Simulation summary

[r²SCAN] La2Ni5B4 (C2/m): E_form = -0.48 eV atom⁻¹
[r²SCAN] FeNi3B2 (C2) (remark: doubtful): E_form = -0.25 eV atom⁻¹
[mBEEF] Mg2Cd3ZnO6 (C2): E_form = -1.76 eV atom⁻¹
[GGA-PBEsol] BaCrO4 (I4_1/amd): E_form = -2.40 eV atom⁻¹ [measured: BaCrO4 (Pnma): formation enthalpy -1428 kJ/mol (298 K)]
[r²SCAN+SOC] InPd4Sb3 (Imm2) (remark: doubtful: it includes the strain energy of another functional's geometry): E_form = -0.47 eV atom⁻¹
[WC] Ca2InO3Cl (P4/nmm) (remark: doubtful: it includes the strain energy of another functional's geometry): E_form = -2.29 eV atom⁻¹
[GGA-PBEsol] LuCd2 (P6/mmm): E_form = -0.29 eV atom⁻¹
[GGA-PBEsol] ordered Ba2SbAs0.5P0.5Sn (Pm), SL with (m, n) = (1, 1): E_form = -0.83 eV atom⁻¹
[r²SCAN] Pd6ZnSb2 (P-62m): E_form = -0.46 eV atom⁻¹
[r²SCAN] FeNi3 (I4/mmm): E_form = -0.10 eV atom⁻¹
[r²SCAN+rVV10] PbSb2O6 (P-31m): E_form = -1.60 eV atom⁻¹
[MACE-MPA-0 (machine-learned potential)] ordered Mg0.5Cd0.5Se (I-42d): E_form = -0.94 eV atom⁻¹
[MACE-MPA-0 (machine-learned potential)] Mg2ZnO3 (Immm): E_form = -2.37 eV atom⁻¹
[r²SCAN] Li5GaO4 (Pmmn): E_form = -2.09 eV atom⁻¹
[r²SCAN] LaAl3H12 (R-3m): E_form = -0.20 eV atom⁻¹
[r²SCAN] ordered Hf0.5Zr0.5Pt (Amm2): E_form = -1.21 eV atom⁻¹